1. Sr2ScGaSe5 [Cmc21], at T = 600 K: r²SCAN+rVV10 phonon thermal conductivity (κph) 1.1 W/(m K), lattice thermal conductivity κ_pure of isotopically pure material 1.1 W/(m K), lattice thermal conductivity including grain-boundary scattering (100 nm grains) 0.99 W/(m K), thermal diffusivity of the lattice 0.71 mm²/s, CV 1.60 MJ/(m³ K), anharmonic linewidth/frequency (heat-capacity-weighted, %) 3.8
2. SrCa2NP [P4/mmm]: r²SCAN V/N 22.6 A^3/atom
3. R-3m Sb(0001) on I41md TaP(103): r²SCAN+rVV10 ideal work of separation (W_sep) 0.84 J/m2, shortest distance across the interface 2.67 Å, ΔΦ (Sb relative to TaP) -0.77 eV
4. SrPb2Se3 [Immm]: PET-OMAD-S (machine-learned potential) Voigt–Reuss–Hill shear modulus 23.09 GPa, E_Hill 59.41 GPa, ν_VRH 0.286, longitudinal sound speed in the polycrystalline material 3.309 km s⁻¹, speed of sound (shear waves, polycrystal) 1.811 km s⁻¹, elastic-constant Debye temperature TD 195.6 K
5. V4Ru5Cu [P4/mmm]: r²SCAN electric field gradient Vzz at Cu 1.71 ×10²¹ V/m², EFG asymmetry parameter η at the Cu site 0.00, Cu quadrupolar coupling magnitude 9.09 MHz, frequency of the uppermost Cu NQR line 4.54 MHz
6. ErS2 [P4/nmm]: r²SCAN average Bader volume per Er atom 13.9 Å³, average Bader volume per S atom 21.7 Å³
7. Gd2Al [Pnma]: r²SCAN logarithmic volume derivative of the magnetic moment 0.01, bulk modulus under hydrostatic loading 51.4 GPa
8. a-(Al2O3)0.74(Lu2O3)0.26: r²SCAN+rVV10 (remark: a learned potential made the glass) mass density 5.068 g/cm3, modulus of elasticity in tension 140.138 GPa, mean number of nearest neighbours around a cation 5.025, bond length averaged over all bonds 1.952 Å, formation energy -3.365 eV atom⁻¹
9. WN2 [P42/mnm]: r²SCAN net magnetic moment μ 0.00 μ_B/atom
10. MgCd3S4 [P-43m], -2.4% biaxial strain in the (001) plane: rev-vdW-DF2 frequency of the lowest Γ-point optical mode (negative values denote imaginary frequencies) 49.36 cm⁻¹
11. interface of InGaP (18.75% In) with GaAs (substrate: GaAs(110)): HSE06+SOC conduction band offset ΔEc (positive if lower in In0.1875Ga0.8125P) -0.222 eV, valence band offset ΔEv (positive if lower in GaAs) -0.384 eV, calculated energy gap of In0.1875Ga0.8125P 1.911 eV, calculated energy gap of GaAs 1.304 eV
12. TiPtS2Se2 [P-3m1], under 6 GPa pressure: BEEF-vdW density of states N(E) averaged over approximately EF ± 0.2 eV 0.232 states/eV per atom
13. Ba2PdZn3Ge4 [P-4m2]: r²SCAN CIELAB lightness L* 75, a* value -1, colour coordinate b* -4, CIELAB chroma 4
14. Sc4GeSe3 [Cmmm]: HSE06 calculated electronic band gap 0.00 eV
15. MgZnS2 [P-4m2], temperature: 300: HSE06 largest principal value of the lattice thermal conductivity tensor at room temperature (HSE06, phonon BTE) 18.75 W/(m K), average isotopically pure lattice thermal conductivity at room temperature (BTE, HSE06) 18.45 W/(m K), four-phonon scattering fraction for heat-carrying phonons at room temperature (BTE, HSE06) 9.3 %, phonon MFP at 50% of cumulative κL at room temperature from the HSE06 Boltzmann transport equation 91.4 nm, κph(300 K) along a from HSE06 Boltzmann transport calculations 18.75 W/(m K), lattice thermal conductivity along the b axis at room temperature from the Boltzmann transport equation with HSE06 18.75 W/(m K)
16. SrBi2O4 [C2/m], interstitial oxygen, at the chemical potential limit most favorable to the defect: r²SCAN+rVV10 with HSE06 band edges defect formation energy with EF halfway between the VBM and CBM 1.25 eV